| compound | space group | functional | result |
|---|---|---|---|
| K2Sc2PaS6 | No. 12 | r2SCAN+rVV10 | net magnetic moment 0.09 μB per atom |
| LaPt3Ge | I4mm | r²SCAN | formation energy -1.00 eV per atom |